Calculated properties

NbFeCoSi (niobium iron cobalt silicide) [#216] was studied in PBEsol, where its unit cell volume (16 atoms) equals 195.5 Å³.
half-Heusler LiCdN [F-43m] was studied in r2SCAN+D3(BJ), where its volume of the unit cell equals 148.6 Å³, its number of atoms in the cell equals 12 and its volume per atom equals 12.39 Å³.
Within r2SCAN+U, Cr2GeO5 [#164] is found to have a cell volume V of 87.28 Å³ and a number of atoms in the cell of 8.
Within MACE-MPA-0 (machine-learned potential), Hf2SiNi4Ge4 [#71] is found to have a cell volume (22 atoms) of 329.7 Å³.